Crystal, Symmetry, Method, Remark, Result
orthorhombic Fe5Pt6Co, "Cmmm, #65", EAM (force field), -, unit cell volume (Z = 2) 308.2 Å³
hexagonal FeCo, "P-6m2, #187", DFT-PBE, -, conventional cell volume 22.72 Å³; number of atoms in the cell 2
AlTaO4, P-6m2, PBE+D3(BJ), -, cell volume V (Z = 2) 135.3 Å³; volume per atom 11.28 Å³
β-SrCN2, R-3m, HSEsol, -, "unit cell volume (hexagonal axes, 12 atoms) 201.1 Å³"
tetragonal GaBiO3, "P4mm, #99", DFT (r2SCAN), -, volume of the conventional unit cell 64.10 Å³; number of formula units Z 1
tetragonal AuNi2Cu9, "P4/mmm, #123", r²SCAN-L, -, unit cell volume 144.9 Å³; number of atoms in the cell 12; volume per atom 12.08 Å³
monoclinic Sc3Cd3As3Se2S, "Cm, #8", DFT-PBEsol, doubtful: it relaxed to a cell whose proportions differ from the given one's by over 8%, cell volume (24 atoms) 653.9 Å³
trigonal Cr5Cu2Se8, "P-3m1, #164", r²SCAN+rVV10, -, cell volume 289.1 Å³; number of formula units Z 1
YSc2InN4, I4/mmm, DFT-PBEsol, -, unit-cell volume (16 atoms) 198.4 Å³
monoclinic GaCo2Zr2, "C2/m, #12", DFT-PBEsol, doubtful: it relaxed to a cell whose proportions differ from the given one's by over 8%, unit cell volume (10 atoms) 153.6 Å³
tetragonal CdLiAgSiSe4, "I-4, #82", hybrid DFT (HSE06), -, conventional cell volume (Z = 2) 397.7 Å³
LuGaPAs, Pmm2, PBE+D3(BJ), -, cell volume V 103.3 Å³; number of formula units Z 1